DFT results

According to r²SCANh, Ca2Hg2Ti3GeO12 [P21/c] has a total spin moment of 0.00 μB/formula unit.

At the r²SCAN level, Ca₂(O₂)F₂ [C2/m] shows a total spin moment of 0.00 μB/formula unit.

At the r²SCAN level, SrLaScIrSiO3 [P4/nmm] shows a total spin moment of 0.00 μB/formula unit.

At the OFR2 level, Heusler Mn2VAl [Fm-3m] shows a total spin moment of 2.0 μB/formula unit.

According to r²SCAN, Ca4AuSb3 [C2/c] has a total spin moment of 0.00 μB/formula unit.

At the r²SCAN+rVV10 level, MoPt2S6 [C2/m] (remark: another spin order may be lower) shows a total spin moment of 2.00 μB/formula unit.

According to r²SCAN, SrTaSO₇ [P-1] (remark: the magnetic order is undecided) has a total spin moment of 0.5 μB/formula unit.

According to PBE+U, Mn₂PbSb₃O₈ [Ama2] has a total spin moment of 0.00 μB/formula unit.

At the r²SCAN+rVV10 level, Na₁₅Ba₁₂HfAs₁₆ [P1] shows a total spin moment of 0.00 μB/formula unit.

At the r²SCAN+U level, CaLaMgTaO₆ [P2₁] shows a total spin moment of 0.00 μB/formula unit.

According to r²SCAN, BaOs2B2 [Fddd] has a total spin moment of 0.00 μB/formula unit.

At the r²SCAN level, famatinite Cu3SbS4 [I-42m] shows a total spin moment of 0.00 μB/formula unit.

At the MS2 level, MnNiTe2O8 [P-3m1] (remark: another spin order may be lower) shows a total spin moment of 2.99 μB/formula unit.

At the HSE06 level, WCrFeAl [F-43m] shows a total spin moment of 1.0 μB/formula unit.

According to r²SCAN+U, CaCu₃SnTc₃O₁₂ [Pmmn] (remark: the magnetic order is undecided) has a total spin moment of 0.50 μB/formula unit.

At the r²SCAN+rVV10 level, Sc₃Se₄ [I4₁32] shows a total spin moment of 0.00 μB/formula unit.

According to PBEsol, HfMn3Mg8 [P3m1] (remark: another spin order may be lower) has a total spin moment of 9.76 μB/formula unit.

According to HSE06, Cr₄GeC₂As [P-6m2] has a total spin moment of 9.47 μB/formula unit.

At the PBEsol level, CoNi₃ [I4/mmm] shows a total spin moment of 3.55 μB/formula unit.

According to r²SCAN, Ti₂Ge₃ [Immm] has a total spin moment of 0.00 μB/formula unit.

According to r²SCAN, Co2BeGe2 [I4/mmm] has a total spin moment of 0.00 μB/formula unit.

At the r²SCAN level, CoPdF₆ [R-3] shows a total spin moment of 3.00 μB/formula unit.

At the PBE level, Cs₂RuCl₆ [Fm-3m] (remark: other calculations of this phase find no net moment) shows a total spin moment of 2.00 μB/formula unit.

At the r²SCAN level, EuRuSn₃ [Pm-3n] shows a total spin moment of 6.7 μB/formula unit.

According to r²SCAN, ScZrNi₂Pb₂ [I-42d] has a total spin moment of 0.00 μB/formula unit.

According to r²SCAN, K₃AgF₆ [P2₁/c] (remark: the magnetic order is undecided) has a total spin moment of 2.0 μB/formula unit.

At the r²SCAN level, W4FeNiB4 [P4/mnc] shows a total spin moment of 0.00 μB/formula unit.

According to PBEsol, CrVO₄ [C2/m] (remark: other calculations of this phase find no net moment) has a total spin moment of 3.00 μB/formula unit.

According to r²SCAN, RuGe [Pm-3m] has a total spin moment of 0.00 μB/formula unit.

At the r²SCAN+D3 level, SbF₃ [Ama2] shows a total spin moment of 0.00 μB/formula unit.

At the r²SCAN+rVV10 level, Tb₃InSb₄ [Pm-3m] (remark: 4f moments left out) shows a total spin moment of 0.00 μB/formula unit.

At the HSE06 level, LaLu(PO₄)₂ [I-4m2] shows a total spin moment of 0.00 μB/formula unit.